formula	symmetry	functional	Re εr at 633 nm wavelength	ε″(633 nm)
MgAg₂Bi	P4/mmm	r2SCAN	-7.2	44
Zr₂RhPd	Pmc2₁	r2SCAN	1.6	20
Ca₃Ni₈In₄	P6₃mc	r2SCAN	-8.0	17
NbPd2Au	Pmmn	r2SCAN	7.2	30
La₃CuAu₂In₃	P6̄2m	r2SCAN	-4.8	21
Y3ZrIr8	R3m	r2SCAN	-8.1	46
Sc₅ZrRu₆	Immm	r2SCAN	6.8	11
V6Ga2Al	P-1	r2SCAN	1.6	25